DFT results

K6CuF12 (space group R-3, #148) by r2SCAN => K 3p orbital occupancy per atom 6.0, VBM-referenced center of mass of the occupied K 3p partial DOS -10.28 eV, Cu 3d orbital occupancy per atom 8.7, VBM-referenced center of mass of the occupied Cu 3d partial DOS -2.89 eV, F 2p orbital occupancy per atom 5.6, VBM-referenced center of mass of the occupied F 2p partial DOS -1.94 eV
Ba5(BO3)3(CN) (space group C222_1, #20) by r2SCAN => Ba 5p orbital occupancy per atom 5.9, VBM-referenced center of mass of the occupied Ba 5p partial DOS -10.86 eV, B 2p orbital occupancy per atom 1.1, VBM-referenced center of mass of the occupied B 2p partial DOS -3.79 eV, C 2p orbital occupancy per atom 2.5, VBM-referenced center of mass of the occupied C 2p partial DOS -3.46 eV
Zr4Fe4Ge7 (space group I4/mmm) by r2SCAN => Ge 4p orbital occupancy per atom 3.0, occupied Ge 4p band center relative to the Fermi level -3.60 eV
Sr3Mg4Ag4 (space group Immm) by r2SCAN => Ag 4d orbital occupancy per atom 9.9, occupied Ag 4d band center relative to the Fermi level -5.17 eV